crystal  symmetry  system  method  result
InAlCl₄  P2₁2₁2₁  -  derived from HSE06, and from the study of self-trapping (r2SCAN, with the carrier's self-interaction removed), with any spin-orbit correction  theoretical band gap, with any spin-orbit shift, less the depth of the self-trapped hole's level 1.90 eV
In₃Ga₃As₂Sb₄  C222  (1+1) SL  DFT-HSE06  formation energy 0.03 eV per atom
YSiSe₃  P2₁/c  -  DFT-r2SCAN  electron mass (at 17° from a) 1.0 m_e; electron mass (at 17° from the normal to the ab plane) 2.9 m_e; electron mass (along b) 3.5 m_e
La₃Zn₂Si  Cmmm  -  DFT-HSE06  lowest optical phonon at the zone centre (negative if imaginary) 36.23 cm⁻¹
YTiTaO₆ (yttrium titanium tantalum oxide)  P312  -  r2SCANh  theoretical least direct gap 4.85 eV; theoretical band gap with spin-orbit coupling 4.78 eV; density 6.18 g/cm³; energy above competing phases 34 meV/atom
Ca₄Au₅Ge₂  P2/m  -  DFT-r2SCAN  mean Bader charge (Ca) 1.43 e; mean Bader charge (Au) -0.87 e; mean Bader charge (Ge) -0.68 e
YCuGe₃  P2/m  -  DFT-r2SCAN  absorption of a small sphere in water (400 to 700 nm) 12 μm²/μm³; absorption of a small sphere in water (700 to 1350 nm) 3.8 μm²/μm³
AgPtF₆  P1̄  -  r2SCAN and HSE06  static dielectric constant 6.5